Simulation summary

[r2SCAN+rVV10 shifted to the HSE06 gap] C16H14Ag4I5N (Pc): RI (long-wavelength limit) = 2.04, optical permittivity ε_opt = 4.17, real part of the complex refractive index at 589 nm = 2.16, long-wavelength birefringence = 0.087, double refraction for 589 nm light = 0.125, direct absorption edge (α = 1 μm⁻¹) = 2.27 eV
[r2SCAN+U shifted to the HSE06 gap] α-MnSO₄: RI (long-wavelength limit) = 1.67, optical permittivity ε_opt = 2.78, real part of the complex refractive index at 589 nm = 1.68, long-wavelength birefringence = 0.022, double refraction for 589 nm light = 0.023, Abbe number Vd = 67
[r2SCAN+U shifted to the HSE06 gap] monoclinic FeLiP₂O₇ (P2₁): RI (long-wavelength limit) = 1.69, optical permittivity ε_opt = 2.85, real part of the complex refractive index at 589 nm = 1.72, long-wavelength birefringence = 0.037, double refraction for 589 nm light = 0.044, Abbe number Vd = 27
[r2SCAN shifted to the HSE06 gap] tetragonal CdRbClF₂ (P4mm): RI (long-wavelength limit) = 1.56, optical permittivity ε_opt = 2.42, real part of the complex refractive index at 589 nm = 1.57, long-wavelength birefringence = 0.048, double refraction for 589 nm light = 0.053, Abbe number Vd = 49
[r2SCAN+rVV10 shifted to the HSE06 gap] monoclinic ordered Mg₀.₅Zn₀.₅Te (Cm): RI (long-wavelength limit) = 2.48, optical permittivity ε_opt = 6.16, real part of the complex refractive index at 589 nm = 2.68, long-wavelength birefringence = 0.029, double refraction for 589 nm light = 0.041, direct absorption edge (α = 1 μm⁻¹) = 2.59 eV
[r2SCAN shifted to the HSE06 gap] BeS (P42/mnm): RI (long-wavelength limit) = 2.18, optical permittivity ε_opt = 4.77, real part of the complex refractive index at 589 nm = 2.24, long-wavelength birefringence = 0.022, double refraction for 589 nm light = 0.025, Abbe number Vd = 32
[r2SCAN shifted to the HSE06 gap] monoclinic Mg₂Ag₃P₅O₁₆ (P2/c): RI (long-wavelength limit) = 1.63, optical permittivity ε_opt = 2.66, real part of the complex refractive index at 589 nm = 1.64, long-wavelength birefringence = 0.024, double refraction for 589 nm light = 0.025, Abbe number Vd = 67
[r2SCAN+rVV10 shifted to the HSE06 gap] orthorhombic ordered RbSe₀.₅S₀.₅ (Cmcm): RI (long-wavelength limit) = 1.88, optical permittivity ε_opt = 3.54, real part of the complex refractive index at 589 nm = 1.97, long-wavelength birefringence = 0.254, double refraction for 589 nm light = 0.303, direct absorption edge (α = 1 μm⁻¹) = 2.47 eV
[r2SCAN shifted to the HSE06 gap] cubic WMgSrBaO₆ (F4̄3m): RI (long-wavelength limit) = 2.07, optical permittivity ε_opt = 4.27, real part of the complex refractive index at 589 nm = 2.12, Abbe number Vd = 27, direct absorption edge (α = 1 μm⁻¹) = 4.60 eV, calculated offset of the absorption onset above the band gap = 0.27 eV
[r2SCAN+rVV10 shifted to the HSE06 gap] C5H12CuIN2S (P-1): RI (long-wavelength limit) = 1.81, optical permittivity ε_opt = 3.26, real part of the complex refractive index at 589 nm = 1.85, long-wavelength birefringence = 0.241, double refraction for 589 nm light = 0.280, Abbe number Vd = 24
[r2SCAN+rVV10 shifted to the HSE06 gap] triclinic C₁₄H₁₄MnN₁₀ (P1̄): RI (long-wavelength limit) = 1.91, optical permittivity ε_opt = 3.64, real part of the complex refractive index at 589 nm = 2.01, long-wavelength birefringence = 0.492, double refraction for 589 nm light = 0.607, direct absorption edge (α = 1 μm⁻¹) = 2.34 eV
[r2SCAN shifted to the HSE06 gap] monoclinic ZrCuLiSe₃ (P2₁/m): RI (long-wavelength limit) = 2.97, optical permittivity ε_opt = 8.80, real part of the complex refractive index at 589 nm = 3.45, long-wavelength birefringence = 0.336, double refraction for 589 nm light = 0.601, direct absorption edge (α = 1 μm⁻¹) = 1.48 eV
[r2SCAN+rVV10 shifted to the HSE06 gap] rhombohedral Tl₂ZrB₂O₆ (R3̄m): RI (long-wavelength limit) = 2.07, optical permittivity ε_opt = 4.28, real part of the complex refractive index at 589 nm = 2.13, long-wavelength birefringence = 0.116, double refraction for 589 nm light = 0.129, Abbe number Vd = 24
[r2SCAN+rVV10 shifted to the HSE06 gap] monoclinic SnSrGe₂S₆ (C2/c): RI (long-wavelength limit) = 2.54, optical permittivity ε_opt = 6.47, real part of the complex refractive index at 589 nm = 2.86, long-wavelength birefringence = 0.122, double refraction for 589 nm light = 0.376, direct absorption edge (α = 1 μm⁻¹) = 2.26 eV
[r2SCAN shifted to the HSE06 gap] monoclinic HgAg₂GeF₈ (P2/m): RI (long-wavelength limit) = 1.60, optical permittivity ε_opt = 2.55, real part of the complex refractive index at 589 nm = 1.62, long-wavelength birefringence = 0.111, double refraction for 589 nm light = 0.135, Abbe number Vd = 25
[r2SCAN+rVV10 shifted to the HSE06 gap] triclinic SmB₇O₁₆H₈ (P1̄): RI (long-wavelength limit) = 1.57, optical permittivity ε_opt = 2.47, real part of the complex refractive index at 589 nm = 1.58, long-wavelength birefringence = 0.054, double refraction for 589 nm light = 0.055, Abbe number Vd = 87
[r2SCAN+U shifted to the HSE06 gap] orthorhombic Ni₂ZnSrF₈ (Cmmm): RI (long-wavelength limit) = 1.51, optical permittivity ε_opt = 2.27, real part of the complex refractive index at 589 nm = 1.52, long-wavelength birefringence = 0.033, double refraction for 589 nm light = 0.034, Abbe number Vd = 72
[r2SCAN+U shifted to the HSE06 gap] trigonal FePbTlF₆ (P3): RI (long-wavelength limit) = 1.77, optical permittivity ε_opt = 3.14, real part of the complex refractive index at 589 nm = 1.81, long-wavelength birefringence = 0.039, double refraction for 589 nm light = 0.042, Abbe number Vd = 29
[r2SCAN+rVV10 shifted to the HSE06 gap] triclinic C₆H₁₅AgF₆N₃P (P1̄): RI (long-wavelength limit) = 1.57, optical permittivity ε_opt = 2.48, real part of the complex refractive index at 589 nm = 1.59, long-wavelength birefringence = 0.028, double refraction for 589 nm light = 0.031, Abbe number Vd = 66
[r2SCAN shifted to the HSE06 gap] Sc2O2Se (P-3m1): RI (long-wavelength limit) = 2.51, optical permittivity ε_opt = 6.28, real part of the complex refractive index at 589 nm = 2.67, long-wavelength birefringence = 0.073, double refraction for 589 nm light = 0.061, direct absorption edge (α = 1 μm⁻¹) = 3.00 eV
[r2SCAN shifted to the HSE06 gap] trigonal SnMg₂F₆ (P3̄1m): RI (long-wavelength limit) = 1.58, optical permittivity ε_opt = 2.50, real part of the complex refractive index at 589 nm = 1.61, long-wavelength birefringence = 0.001, double refraction for 589 nm light = 0.000, Abbe number Vd = 33
[r2SCAN shifted to the HSE06 gap] monoclinic TaTi₂BiO₈ (C2/m): RI (long-wavelength limit) = 2.29, optical permittivity ε_opt = 5.26, real part of the complex refractive index at 589 nm = 2.39, long-wavelength birefringence = 0.188, double refraction for 589 nm light = 0.212, Abbe number Vd = 19
[r2SCAN shifted to the HSE06 gap] tetragonal CeSeF (P4/nmm): RI (long-wavelength limit) = 2.38, optical permittivity ε_opt = 5.64, real part of the complex refractive index at 589 nm = 2.56, long-wavelength birefringence = 0.223, double refraction for 589 nm light = 0.408, direct absorption edge (α = 1 μm⁻¹) = 1.91 eV
[r2SCAN+rVV10 shifted to the HSE06 gap] orthorhombic CuNa₂KBr₄ (Cmcm): RI (long-wavelength limit) = 1.73, optical permittivity ε_opt = 3.01, real part of the complex refractive index at 589 nm = 1.76, long-wavelength birefringence = 0.021, double refraction for 589 nm light = 0.027, Abbe number Vd = 33